{"compound": "As2Cl12Br2", "space_group": "#2", "method": "PBE+D3", "volumetric mass density [g/cm^3]": 2.45}
{"compound": "GaPdGe", "space_group": "#216", "method": "r2SCAN", "net spin moment [Bohr magnetons per atom]": 0.00}